{"formula": "Cs3AgCl2", "sg": "P4/mmm", "xc": "r2SCAN meta-GGA", "theoretical density [g/cm^3]": 4.21, "energy relative to competing phases [meV/atom]": 46, "cohesive energy Ec [eV atom⁻¹]": 2.71}
{"formula": "cubic perovskite KMgCl3", "xc": "DFT (PBEsol)", "theoretical density [g/cm^3]": 2.339, "average nearest-neighbor distance [angstrom]": 2.674, "length of lattice vector a [angstrom]": 4.939, "Cl-site bond length averaged over the 2 nearest neighbours [angstrom]": 2.470, "lab value": "KMgCl3 (phase not stated): density = 2.2 g/cm³"}
{"formula": "Ir3Se2I5", "sg": "P-1", "xc": "r2SCAN+D4", "theoretical density [g/cm^3]": 7.88}
{"formula": "Ag3NbSe4", "sg": "I-42m", "xc": "r2SCAN+rVV10", "theoretical density [g/cm^3]": 5.79, "cohesive energy Ec [eV atom⁻¹]": 3.76}
{"formula": "Li9Ge2", "sg": "P-1", "xc": "r2SCAN meta-GGA", "theoretical density [g/cm^3]": 1.98, "energy relative to competing phases [meV/atom]": 21, "cohesive energy Ec [eV atom⁻¹]": 2.28, "electronic DOS g(EF) [per eV per atom]": 0.16}
{"formula": "SrIn2Pb2", "sg": "I4/mmm", "xc": "DFT (PBEsol)", "theoretical density [g/cm^3]": 7.71, "electronic DOS g(EF) [per eV per atom]": 0.54}
{"formula": "AcCoO3", "sg": "R-3c", "xc": "r2SCAN meta-GGA", "theoretical density [g/cm^3]": 9.28, "cohesive energy Ec [eV atom⁻¹]": 5.88, "electronic DOS g(EF) [per eV per atom]": 0.087}
{"formula": "Mg3POBr", "sg": "R3m", "xc": "r2SCAN meta-GGA", "theoretical density [g/cm^3]": 3.06, "energy relative to competing phases [meV/atom]": 255, "cohesive energy Ec [eV atom⁻¹]": 3.62}
{"formula": "KF", "sg": "Fm-3m", "xc": "r2SCAN+rVV10", "theoretical density [g/cm^3]": 2.62, "energy relative to competing phases [meV/atom]": -562, "cohesive energy Ec [eV atom⁻¹]": 3.87, "lab value": "density = 2.48 g/cm³ (NaCl type, 293 K), cohesive energy = 731 kJ/mol (heats of formation)"}
{"formula": "Zr2Co", "sg": "I4/mcm", "xc": "DFT (PBEsol)", "theoretical density [g/cm^3]": 7.57, "electronic DOS g(EF) [per eV per atom]": 1.33}
{"formula": "LaCo4B4", "sg": "P42/n", "xc": "r2SCAN meta-GGA", "theoretical density [g/cm^3]": 7.33, "cohesive energy Ec [eV atom⁻¹]": 5.65}
{"formula": "BaSrCaO3", "sg": "P3m1", "xc": "r2SCAN+rVV10", "theoretical density [g/cm^3]": 5.08, "energy relative to competing phases [meV/atom]": 65, "cohesive energy Ec [eV atom⁻¹]": 5.48}
{"formula": "Zr2CN", "sg": "R-3m", "xc": "r2SCAN meta-GGA", "theoretical density [g/cm^3]": 6.88, "cohesive energy Ec [eV atom⁻¹]": 7.47, "electronic DOS g(EF) [per eV per atom]": 0.25}
{"formula": "Ag2S", "sg": "P4/nmm", "xc": "r2SCAN+D4", "theoretical density [g/cm^3]": 6.30, "lab value": "Ag2S (acanthite, P21/c): density = 7.22 g/cm³ (measured density)"}
{"formula": "KPtTl", "sg": "Pnma", "xc": "r2SCAN meta-GGA", "theoretical density [g/cm^3]": 9.30, "cohesive energy Ec [eV atom⁻¹]": 3.12, "electronic DOS g(EF) [per eV per atom]": 0.292}
{"formula": "BaFeAs2", "sg": "P21/m", "xc": "r2SCAN meta-GGA", "theoretical density [g/cm^3]": 5.79, "energy relative to competing phases [meV/atom]": 34, "cohesive energy Ec [eV atom⁻¹]": 3.87, "electronic DOS g(EF) [per eV per atom]": 0.01}